## spinel FeLu2S4
r²SCAN results
paramagnetic Curie–Weiss temperature: -59 K

## CaCrLaO6V (Pc)
r2SCAN+U results
paramagnetic Curie–Weiss temperature: -102 K

## PdPtV (Cmcm)
r²SCAN results
paramagnetic Curie–Weiss temperature: -573 K

## Cl6H4NW (C2/c)
r2SCAN+U+rVV10 results
paramagnetic Curie–Weiss temperature: -0.78 K

## Cr3P (Pm-3n)
r²SCAN results
remark: With all its spins parallel, the crystal lies 0.16 meV per spin above this order in r2SCAN, which is far less than in the model. So its spins don't follow the model, and none of these values can be relied on
paramagnetic Curie–Weiss temperature: -133 K

## C16H18CuO10 (P-1)
r2SCAN+rVV10 results
paramagnetic Curie–Weiss temperature: -0.18 K